formula & space group & method & result \\
\hline
tetragonal CaPtCuGe$_2$ & I$\bar{4}$m2, #119 & DFT-PBEsol & conventional cell volume 178.5 Å³; number of formula units Z 2 \\
In4AlBN6 & P3m1 & PET-OMAD-S (machine-learned potential) & conventional cell volume (Z = 1) 157.4 Å³ \\
monoclinic BaMo$_2$O$_3$(PO$_4$)(P$_2$O$_7$) & Cc, #9 & r²SCAN+U & conventional cell volume 1089 Å³; number of formula units Z 4 \\
cubic Ca$_2$PdAu & Fm$\bar{3}$m, #225 & OFR2 & conventional cell volume (Z = 4) 352.2 Å³; volume per atom 22.01 Å³ \\